DFT results

| crystal | space group | method | Drude plasma energy ħΩ_p [eV] | root-mean-square Fermi velocity [×10⁵ m/s] | electrical resistivity times electron MFP [×10⁻¹⁶ Ω m²] | min. plasma freq. [eV] | maximum plasma frequency [eV] | best-axis ρλ [×10⁻¹⁶ Ω m²] |
|---|---|---|---|---|---|---|---|---|
| Rh₂HfSc | P4/mmm, tetragonal | r2SCAN | 5.78 | 5.44 | 8.70 | 5.55 | 6.21 | 7.77 |